DFT results

crystal & space group & method & result \\
\hline
Föppl-structure LiO & - & PBEsol & cell volume V (8 atoms) 63.93 Å³; volume per atom 7.992 Å³ \\
AgCuGaInTe$_{4}$ & No. 82 & r²SCAN+rVV10 & cell volume V (Z = 2) 479.4 Å³ \\